crystal  space group  theory  result
BaCa2Bi2O7  I4/mmm  r2SCAN  Vzz(Ba) -3.85 ×10²¹ V/m²; (Vxx − Vyy)/Vzz at the Ba site 0.00; Ba NQCC (absolute value) 22.0 MHz; highest pure quadrupole resonance frequency of barium 11.0 MHz; Vzz(Ca) 3.73 ×10²¹ V/m²; (Vxx − Vyy)/Vzz at the Ca site 0.00
BiGeRbSe3  #11  r2SCAN+rVV10  Vzz(Rb) -3.05 ×10²¹ V/m²; (Vxx − Vyy)/Vzz at the Rb site 0.78; Rb NQCC (absolute value) 9.84 MHz; highest pure quadrupole resonance frequency of rubidium 5.40 MHz; Vzz(Bi) 3.50 ×10²¹ V/m²; (Vxx − Vyy)/Vzz at the Bi site 0.86
palladium nitrate (Pd(NO3)2)  #14  r2SCAN+rVV10  Vzz(N) 1.56 ×10²¹ V/m²; (Vxx − Vyy)/Vzz at the N site 0.96; N NQCC (absolute value) 0.773 MHz; highest pure quadrupole resonance frequency of nitrogen 0.765 MHz
CoF6FrMg  #74  r2SCAN+U  Vzz(Co) 22.0 ×10²¹ V/m²; (Vxx − Vyy)/Vzz at the Co site 0.37; Co NQCC (absolute value) 223 MHz; highest pure quadrupole resonance frequency of cobalt 47.1 MHz
RbLiCl2  Cmcm  r2SCAN+rVV10  Vzz(Rb) -1.51 ×10²¹ V/m²; (Vxx − Vyy)/Vzz at the Rb site 0.37; Rb NQCC (absolute value) 4.86 MHz; highest pure quadrupole resonance frequency of rubidium 2.48 MHz; Vzz(Li) -0.037 ×10²¹ V/m²; (Vxx − Vyy)/Vzz at the Li site 0.43
MnNaO7P2  #4  r2SCAN+U  Vzz(Na) 0.87 ×10²¹ V/m²; (Vxx − Vyy)/Vzz at the Na site 0.99; Na NQCC (absolute value) 2.19 MHz; highest pure quadrupole resonance frequency of sodium 1.26 MHz; Vzz(Mn) -4.54 ×10²¹ V/m²; (Vxx − Vyy)/Vzz at the Mn site 0.15
LaPdZn4  #51  r2SCAN  Vzz(La) -4.55 ×10²¹ V/m²; (Vxx − Vyy)/Vzz at the La site 0.58; La NQCC (absolute value) 22.6 MHz; highest pure quadrupole resonance frequency of lanthanum 4.68 MHz; Vzz(Pd) 10.3 ×10²¹ V/m²; (Vxx − Vyy)/Vzz at the Pd site 0.40
Nb12In3Si  Pmmm  r2SCAN  Vzz(Si) -1.41 ×10²¹ V/m²; (Vxx − Vyy)/Vzz at the Si site 0.39
C12H10CdCl2N2O6  #14  r2SCAN+rVV10  Vzz(Cl) 36.0 ×10²¹ V/m²; (Vxx − Vyy)/Vzz at the Cl site 0.11; Cl NQCC (absolute value) 71.2 MHz; highest pure quadrupole resonance frequency of chlorine 35.7 MHz
InGaSn  I4mm  r2SCAN  Vzz(In) -0.62 ×10²¹ V/m²; (Vxx − Vyy)/Vzz at the In site 0.00; In NQCC (absolute value) 11.5 MHz; highest pure quadrupole resonance frequency of indium 1.92 MHz; Vzz(Ga) -1.97 ×10²¹ V/m²; (Vxx − Vyy)/Vzz at the Ga site 0.00
CaPa2S6  #162  r2SCAN+rVV10  Vzz(Ca) 0.55 ×10²¹ V/m²; (Vxx − Vyy)/Vzz at the Ca site 0.00; Ca NQCC (absolute value) 0.543 MHz; highest pure quadrupole resonance frequency of calcium 0.116 MHz; Vzz(Pa) 15.1 ×10²¹ V/m²; (Vxx − Vyy)/Vzz at the Pa site 0.00
AlFe8Hf2Nb  #160  r2SCAN  Vzz(Nb) 1.72 ×10²¹ V/m²; (Vxx − Vyy)/Vzz at the Nb site 0.00; Nb NQCC (absolute value) 13.3 MHz; highest pure quadrupole resonance frequency of niobium 2.22 MHz; Vzz(Al) -0.25 ×10²¹ V/m²; (Vxx − Vyy)/Vzz at the Al site 0.00
Au10Ge2Sr  #69  r2SCAN  Vzz(Sr) 2.92 ×10²¹ V/m²; (Vxx − Vyy)/Vzz at the Sr site 0.60; Sr NQCC (absolute value) 21.6 MHz; highest pure quadrupole resonance frequency of strontium 3.49 MHz; Vzz(Ge) 4.02 ×10²¹ V/m²; (Vxx − Vyy)/Vzz at the Ge site 0.90
AuIr2La3Mg3  #189  r2SCAN  Vzz(La) -2.89 ×10²¹ V/m²; La NQCC (absolute value) 14.4 MHz; highest pure quadrupole resonance frequency of lanthanum 3.08 MHz; Vzz(Mg) 0.43 ×10²¹ V/m²; (Vxx − Vyy)/Vzz at the Mg site 0.95
Ba2Ag4Sn3Sb  P-4m2  r2SCAN  Vzz(Ba) 2.19 ×10²¹ V/m²; (Vxx − Vyy)/Vzz at the Ba site 0.60; Ba NQCC (absolute value) 12.5 MHz; highest pure quadrupole resonance frequency of barium 6.61 MHz; Vzz(Sb) -18.6 ×10²¹ V/m²; (Vxx − Vyy)/Vzz at the Sb site 0.00
MnNbTe2  #64  r2SCAN+rVV10  Vzz(Mn) -4.13 ×10²¹ V/m²; (Vxx − Vyy)/Vzz at the Mn site 0.78; Mn NQCC (absolute value) 33.0 MHz; highest pure quadrupole resonance frequency of manganese 9.05 MHz; Vzz(Nb) 6.49 ×10²¹ V/m²; (Vxx − Vyy)/Vzz at the Nb site 0.92
BaCd2P2  #164  r2SCAN+rVV10  Vzz(Ba) -2.24 ×10²¹ V/m²; (Vxx − Vyy)/Vzz at the Ba site 0.00; Ba NQCC (absolute value) 12.8 MHz; highest pure quadrupole resonance frequency of barium 6.39 MHz; Vzz(Cd) 2.64 ×10²¹ V/m²; (Vxx − Vyy)/Vzz at the Cd site 0.00
Ba2Pd6ZnB  R-3m  r2SCAN  Vzz(Ba) -2.70 ×10²¹ V/m²; (Vxx − Vyy)/Vzz at the Ba site 0.00; Ba NQCC (absolute value) 15.4 MHz; highest pure quadrupole resonance frequency of barium 7.71 MHz; Vzz(Pd) -7.96 ×10²¹ V/m²; (Vxx − Vyy)/Vzz at the Pd site 0.39
O9P2Sb2Zn  #19  r2SCAN  Vzz(Zn) 4.48 ×10²¹ V/m²; (Vxx − Vyy)/Vzz at the Zn site 0.41; Zn NQCC (absolute value) 13.2 MHz; highest pure quadrupole resonance frequency of zinc 3.84 MHz
Au8Mn  #139  r2SCAN  Vzz(Mn) -0.51 ×10²¹ V/m²; (Vxx − Vyy)/Vzz at the Mn site 0.43; Mn NQCC (absolute value) 4.04 MHz; highest pure quadrupole resonance frequency of manganese 1.17 MHz
Fe4NbV  #216  r2SCAN  Vzz(Nb) 0.00 ×10²¹ V/m²; Vzz(V) 0.00 ×10²¹ V/m²; Vzz(Fe) -5.13 ×10²¹ V/m²; (Vxx − Vyy)/Vzz at the Fe site 0.00
YCoGa4  Cmcm  r2SCAN  Vzz(Y) 4.41 ×10²¹ V/m²; (Vxx − Vyy)/Vzz at the Y site 0.21; Vzz(Co) 2.10 ×10²¹ V/m²; (Vxx − Vyy)/Vzz at the Co site 0.60; Co NQCC (absolute value) 21.3 MHz; highest pure quadrupole resonance frequency of cobalt 4.40 MHz
Ag4P8Si  #88  r2SCAN  Vzz(Ag) 6.85 ×10²¹ V/m²; (Vxx − Vyy)/Vzz at the Ag site 0.36; Vzz(Si) 0.187 ×10²¹ V/m²; (Vxx − Vyy)/Vzz at the Si site 0.00
GaIrU  #189  r2SCAN  Vzz(Ga) -5.58 ×10²¹ V/m²; Ga NQCC (absolute value) 23.1 MHz; highest pure quadrupole resonance frequency of gallium 11.7 MHz
Ba4Rh  #65  r2SCAN+rVV10  Vzz(Rh) -3.48 ×10²¹ V/m²; (Vxx − Vyy)/Vzz at the Rh site 0.95
Ca3P4Rh4  #217  r2SCAN  Vzz(Ca) -6.23 ×10²¹ V/m²; (Vxx − Vyy)/Vzz at the Ca site 0.00; Ca NQCC (absolute value) 6.14 MHz; highest pure quadrupole resonance frequency of calcium 1.32 MHz; Vzz(Rh) 1.03 ×10²¹ V/m²; (Vxx − Vyy)/Vzz at the Rh site 0.00
MnO5Ti2  #15  r2SCAN+U  Vzz(Mn) -3.49 ×10²¹ V/m²; (Vxx − Vyy)/Vzz at the Mn site 0.60; Mn NQCC (absolute value) 27.9 MHz; highest pure quadrupole resonance frequency of manganese 7.88 MHz; Vzz(Ti) 1.60 ×10²¹ V/m²; (Vxx − Vyy)/Vzz at the Ti site 0.51
Ba8Rh3S  R-3m  r2SCAN+rVV10  Vzz(Rh) -4.47 ×10²¹ V/m²; (Vxx − Vyy)/Vzz at the Rh site 0.44; Vzz(S) 1.24 ×10²¹ V/m²; (Vxx − Vyy)/Vzz at the S site 0.00; S NQCC (absolute value) 2.08 MHz; highest pure quadrupole resonance frequency of sulfur 1.04 MHz
F10NaV3  #15  r2SCAN+U  Vzz(Na) -2.49 ×10²¹ V/m²; (Vxx − Vyy)/Vzz at the Na site 0.05; Na NQCC (absolute value) 6.26 MHz; highest pure quadrupole resonance frequency of sodium 3.13 MHz
Ga5LaPt3  #62  r2SCAN  Vzz(La) -9.39 ×10²¹ V/m²; (Vxx − Vyy)/Vzz at the La site 0.15; La NQCC (absolute value) 46.8 MHz; highest pure quadrupole resonance frequency of lanthanum 10.0 MHz
AgGeInTe4  #82  r2SCAN+rVV10  Vzz(Ge) -0.026 ×10²¹ V/m²; (Vxx − Vyy)/Vzz at the Ge site 0.00; Ge NQCC (absolute value) 0.123 MHz; highest pure quadrupole resonance frequency of germanium 0.021 MHz; Vzz(Te) 39.9 ×10²¹ V/m²; (Vxx − Vyy)/Vzz at the Te site 1
RbCuUS3  Cmcm  r2SCAN  Vzz(Rb) 2.15 ×10²¹ V/m²; (Vxx − Vyy)/Vzz at the Rb site 0.98; Rb NQCC (absolute value) 6.95 MHz; highest pure quadrupole resonance frequency of rubidium 3.99 MHz; Vzz(Cu) -0.86 ×10²¹ V/m²; (Vxx − Vyy)/Vzz at the Cu site 0.47